Simulation summary

PBEsol run on La₂Ir₃NiP₄ (space group #115) finished: volume of the unit cell = 164.5 Å³, number of formula units Z = 1
LDA run on BN (space group #187) finished: volume of the unit cell = 11.36 Å³, number of formula units Z = 1
HSEsol run on La4Co4AlGa (space group C2) finished: volume of the unit cell = 390.5 Å³, number of formula units Z = 2
rev-vdW-DF2 run on ZrTaS4 (space group P2/m) finished: volume of the unit cell = 123.5 Å³, number of atoms in the cell = 6
PBE run on BaSi₂ (space group #166) finished: volume of the unit cell (hexagonal axes) = 249.4 Å³, number of formula units Z = 3
WC run on Cs3ScF6 (space group Fm-3m) finished: volume of the unit cell (40 atoms) = 868.9 Å³
r²SCAN run on AlB2-type NbB2 (space group P6/mmm) finished: volume of the unit cell (3 atoms) = 27.69 Å³, volume per atom = 9.229 Å³
r2SCAN+rVV10 run on Rb₂Ag₂SnTe₄ (space group #42) finished: volume of the unit cell (36 atoms) = 1196 Å³
r2SCAN+rVV10 run on PdTe4 (space group Pmna) finished: volume of the unit cell (10 atoms) = 281.1 Å³
r2SCAN+U run on β-SrAl₂O₄ (space group #182) finished: volume of the unit cell (14 atoms) = 195.6 Å³
r²SCAN run on SrRhGa₆ (space group #123) finished: volume of the unit cell (Z = 1) = 152.6 Å³
PET-OMat-S (machine-learned potential) run on Mg4ZnO5 (space group Immm) finished: volume of the unit cell = 195.1 Å³, number of formula units Z = 2, volume per atom = 9.753 Å³